the Nb-W-Co-Ni compound Nb₂WCo₅Ni₄ (space group Pmm2) was studied in v2-sregTM (remark: another spin order may be lower), where its magnetic moment per formula unit equals 0.75 μB.
the bismuth iron aluminum oxide Bi₂FeAlO₆ (space group Pmm2) was studied in rev-vdW-DF2 (remark: not the ground state), where its magnetic moment per formula unit equals 5.0 μB.
Within r2SCAN+rVV10, the sodium strontium neptunium sulfide Na₂Sr₃NpS₆ (space group C2/m) is found to have a magnetic moment per formula unit of 0.00 μB.
the calcium beryllium oxide CaBe₃O₄ (space group Ama2) was studied in r2SCAN, where its magnetic moment per formula unit equals 0.00 μB.
Within r2SCAN+rVV10, Ce₂SeCl₂ (space group R3̄m) is found to have a magnetic moment per formula unit of 0.00 μB.
Within r2SCAN+rVV10, Ac2NpN2Te2 (space group C2/m) is found to have a magnetic moment per formula unit of 0.00 μB.
YLuCu4O8 (space group I-4) was studied in optPBE-vdW (remark: another spin order may be lower), where its magnetic moment per formula unit equals 1.76 μB.
Within r2SCAN+rVV10, Ag₃ReBr₆Cl₂ (space group C2/m) is found to have a magnetic moment per formula unit of 2.00 μB.
NiPSe₃ (space group R3) was studied in r2SCAN+rVV10, where its magnetic moment per formula unit equals 0.00 μB.
the hafnium germanide Hf₂Ge (space group I4/mcm) was studied in PBEsol, where its magnetic moment per formula unit equals 0.00 μB.
Sm4TaN5 (space group C2/m) was studied in r2SCAN (remark: 4f moments left out), where its magnetic moment per formula unit equals 0.00 μB.
Within r2SCAN, the Cr-Pd-Pt compound Cr₂Pd₅Pt₅ (space group C2/m) is found to have a magnetic moment per formula unit of 0.00 μB.
Ca2La2SnO7 (space group P21) was studied in r2SCAN, where its magnetic moment per formula unit equals 0.00 μB.
PbY4Ni3O14 (space group R-3m) was studied in r2SCAN+U, where its magnetic moment per formula unit equals 0.00 μB.
Within r2SCAN, triclinic CuWO4 (space group P-1) (remark: other calculations of this phase find no net moment) is found to have a magnetic moment per formula unit of 1.00 μB.
Within PBEsol, V₆SiC₃ (space group P2₁/m) is found to have a magnetic moment per formula unit of 0.00 μB.